We ran PET-OMAD-S (machine-learned potential) on K1 Li1 Se2 Zn1 (I-4m2, #119) and found that its average volume per atom is 22.5 Å3/atom.
We ran r2SCAN+U on Hf1 Mn2 O9 Sr3 (P-3m1, #164) and found that its average volume per atom is 11.8 Å3/atom.
We ran r2SCAN on Ag1 Ti7 (Fm-3m, #225) and found that its average volume per atom is 17.3 Å3/atom.
When Cu2 Se1 Sn1 Te3 Zn1 (Cm, #8) is calculated with MACE-MPA-0 (machine-learned potential), the average volume per atom is 28.2 Å3/atom.
When Bi1 Mo1 Ti1 (Cmcm, #63) is calculated with r2SCAN+rVV10, the average volume per atom is 21.1 Å3/atom.
When Fe3 Mn1 (P4/mmm, #123) is calculated with r2SCAN, the average volume per atom is 12.1 Å3/atom.
When Al2 Cr1 Rh4 Sc1 (P4/mmm, #123) is calculated with r2SCAN, the average volume per atom is 14.2 Å3/atom.
We ran r2SCAN on Al1 C2 Cl1 Nb2 Sc2 (P-6m2, #187) and found that its average volume per atom is 14.9 Å3/atom.